{"compound": "rhombohedral manganese ruthenium oxide MnRuO3", "space_group": "R3c, rhombohedral", "method": "WC", "volume of the conventional unit cell (hexagonal axes) [Å³]": 300.4, "number of atoms in the cell": 30}
{"compound": "cubic LiPd2Sn intermetallic", "space_group": "Fm-3m, cubic", "method": "GGA-PBEsol", "volume of the conventional unit cell [Å³]": 245.2, "number of atoms in the cell": 16}
{"compound": "cubic Pt7Ag intermetallic", "space_group": "Fm-3m, cubic", "method": "GFN1-xTB (tight binding)", "volume of the conventional unit cell (Z = 4) [Å³]": 552.4, "volume per atom [Å³]": 17.26}
{"compound": "orthorhombic NaScSiO4", "space_group": "Pnma, orthorhombic", "method": "r²SCAN", "volume of the conventional unit cell [Å³]": 325.9, "number of atoms in the cell": 28}
{"compound": "monoclinic Ag2HgSiSe3Te", "space_group": "Cm, monoclinic", "method": "HSE", "volume of the conventional unit cell (16 atoms) [Å³]": 437.8}
{"compound": "NbW3S4Se4", "space_group": "P3m1", "method": "GFN1-xTB (tight binding)", "volume of the conventional unit cell [Å³]": 211.8, "number of atoms in the cell": 12, "volume per atom [Å³]": 17.65}
{"compound": "cubic perovskite PbSnO3", "space_group": "Pm-3m", "method": "GGA-PBE", "volume of the conventional unit cell (5 atoms) [Å³]": 70.12, "volume per atom [Å³]": 14.02}
{"compound": "NbVCo3Cu3", "space_group": "P-4m2", "method": "SevenNet-l3i5 (machine-learned potential)", "volume of the conventional unit cell [Å³]": 96.31, "number of formula units Z": 1, "volume per atom [Å³]": 12.04}
{"compound": "CaAl2P2", "space_group": "R-3m", "method": "HSE", "volume of the conventional unit cell (hexagonal axes, Z = 3) [Å³]": 320.1}
{"compound": "KVBr6", "space_group": "F-43m", "method": "r²SCAN", "volume of the conventional unit cell [Å³]": 1080, "number of atoms in the cell": 32, "volume per atom [Å³]": 33.76}
{"compound": "tetragonal RuRh2Pt intermetallic", "space_group": "I-4m2, tetragonal", "method": "HSE", "volume of the conventional unit cell [Å³]": 110.2, "number of atoms in the cell": 8}
{"compound": "monoclinic HfTiSSe3", "space_group": "Pm, monoclinic", "method": "rVV10", "volume of the conventional unit cell [Å³]": 140.7, "number of formula units Z": 1}
{"compound": "orthorhombic strontium calcium titanium oxide SrCaTi2O6", "space_group": "Pmn2_1, orthorhombic", "method": "r2SCAN+rVV10", "volume of the conventional unit cell [Å³]": 229.6, "number of formula units Z": 2}
{"compound": "B2 LiMg", "method": "r2SCAN+D3(BJ)", "volume of the conventional unit cell (Z = 1) [Å³]": 39.27}
{"compound": "orthorhombic Fe13Ga3 intermetallic", "space_group": "Amm2, orthorhombic", "method": "PET-OMat-S (machine-learned potential)", "volume of the conventional unit cell (Z = 2) [Å³]": 383.4}
{"compound": "monoclinic lead mercury selenide Pb5HgSe6", "space_group": "C2/m, monoclinic", "method": "HSE", "volume of the conventional unit cell (24 atoms) [Å³]": 683.1}
{"compound": "Y2TiN3", "space_group": "I4/mmm", "method": "r²SCAN", "volume of the conventional unit cell [Å³]": 155.6, "number of formula units Z": 2}
{"compound": "trigonal Ga2HfSe2S2", "space_group": "P-3m1, trigonal", "method": "r²SCAN", "volume of the conventional unit cell [Å³]": 345.9, "number of formula units Z": 2}
{"compound": "hexagonal scandium phosphide ScP", "space_group": "P6_3/mmc, hexagonal", "method": "r²SCAN", "volume of the conventional unit cell [Å³]": 153.1, "number of formula units Z": 4, "volume per atom [Å³]": 19.14}
{"compound": "Ir2Si", "space_group": "Fm-3m", "method": "r²SCAN", "volume of the conventional unit cell (12 atoms) [Å³]": 176.5}
{"compound": "orthorhombic tungsten molybdenum osmium boride WMoOsB", "space_group": "Cmc2_1, orthorhombic", "method": "r²SCAN", "volume of the conventional unit cell (16 atoms) [Å³]": 203.5, "volume per atom [Å³]": 12.72}
{"compound": "W", "space_group": "Im-3m", "method": "GGA-PBEsol", "remark": "doubtful", "volume of the conventional unit cell [Å³]": 31.45, "number of atoms in the cell": 2}
{"compound": "orthorhombic CaNiAl4 intermetallic", "space_group": "Cmcm, orthorhombic", "method": "r²SCAN", "volume of the conventional unit cell (24 atoms) [Å³]": 418.6}
{"compound": "rhombohedral cadmium mercury zinc sulfide CdHgZn3S5", "space_group": "R3m, rhombohedral", "method": "Stillinger-Weber (force field)", "volume of the conventional unit cell (hexagonal axes) [Å³]": 652.0, "number of formula units Z": 3, "volume per atom [Å³]": 21.73}
{"compound": "monoclinic PtN2S2", "space_group": "C2/m, monoclinic", "method": "r2SCAN+rVV10", "volume of the conventional unit cell [Å³]": 198.5, "number of atoms in the cell": 10}
{"compound": "CsCl-type LiAu", "space_group": "Pm-3m, cubic", "method": "AM05", "volume of the conventional unit cell (Z = 1) [Å³]": 28.77}
{"compound": "cubic lanthanum indium sulfide La4InS3", "space_group": "Pm-3m, cubic", "method": "GGA-PBEsol", "volume of the conventional unit cell (Z = 1) [Å³]": 214.9}
{"compound": "rocksalt ScSb", "space_group": "Fm-3m, cubic", "method": "MACE-MPA-0 (machine-learned potential)", "volume of the conventional unit cell (8 atoms) [Å³]": 204.5, "volume per atom [Å³]": 25.56}
{"compound": "monoclinic tin platinum molybdenum selenide SnPt2MoSe8", "space_group": "P2/m, monoclinic", "method": "rev-vdW-DF2", "volume of the conventional unit cell [Å³]": 267.0, "number of atoms in the cell": 12}
{"compound": "MgAg2I4", "space_group": "I-42m", "method": "PET-MAD-S 1.6 (machine-learned potential)", "volume of the conventional unit cell (Z = 2) [Å³]": 532.5}
{"compound": "hexagonal FeCN2", "space_group": "P6_3/mmc, hexagonal", "method": "GGA-PBEsol", "remark": "not the ground state", "volume of the conventional unit cell [Å³]": 78.02, "number of atoms in the cell": 8, "volume per atom [Å³]": 9.752}
{"compound": "hexagonal TmMgGa intermetallic", "space_group": "P-62m, hexagonal", "method": "r²SCAN", "volume of the conventional unit cell [Å³]": 194.3, "number of atoms in the cell": 9}